First-principles data

Calculations on Sc8Se (scandium selenide) (P-62m) with r2SCAN yield a bulk modulus B0 of 62 GPa.
Calculations on MgRh6Ni intermetallic (C2/m) with LDA (VWN) yield a net magnetization of 0.00 μB/atom.
With r2SCAN, we obtain for Ca6Sn2O (calcium tin oxide) (P-3m1) a bulk modulus B0 of 41 GPa.
Calculations on Ba2LaTi3H3O6 (P63/mmc) with r2SCAN yield a net magnetization of 0.00 μB/atom.